Calculated properties

Mo$_3$VS$_6$Se$_2$ (space group Cm, #8) by HSE06+D3(BJ) → N(E) within ~0.4 eV of E$_F$ 0.216 states/eV per atom
C$_3$H$_{13}$CaO$_{11}$P (space group P2$_1$, #4) by r²SCAN → r2SCAN band gap before spin-orbit correction 5.44 eV
Sc$_3$AlN (space group P6$_3$/mmc, #194) by LDA → volume 16.7 Å³/atom
C9H5N (space group P-1), +1.5% biaxial strain in the (001) plane by r2SCAN+D3(BJ) → m$_e$* 2.03 m0